{"compound": "TlTbF4 (thallium terbium fluoride)", "space_group": "P3m1, trigonal", "method": "r2SCAN", "bulk modulus [GPa]": 58}
{"compound": "MnSnTeO6", "space_group": "P321, trigonal", "method": "r2SCAN+U", "bulk modulus [GPa]": 152}
{"compound": "Ca-Zr-Pd compound Ca3ZrPd4", "space_group": "P4/mmm, tetragonal", "method": "r2SCAN", "bulk modulus [GPa]": 72}
{"compound": "Cd31CoO16Te16", "space_group": "C2", "method": "r2SCAN", "bulk modulus [GPa]": 67}
{"compound": "Ti (titanium)", "space_group": "Fmmm, orthorhombic", "method": "r2SCAN", "bulk modulus [GPa]": 95, "expt.": "Ti (P63/mmc): bulk modulus 105.1 GPa (isothermal)"}
{"compound": "Tm2N", "space_group": "R-3m", "method": "r2SCAN", "bulk modulus [GPa]": 90}
{"compound": "Ca2W2N5 (calcium tungsten nitride)", "space_group": "C2/m, monoclinic", "method": "r2SCAN", "bulk modulus [GPa]": 133}
{"compound": "Mn3B2 (manganese boride)", "space_group": "P4/mbm, tetragonal", "method": "r2SCAN", "bulk modulus [GPa]": 248}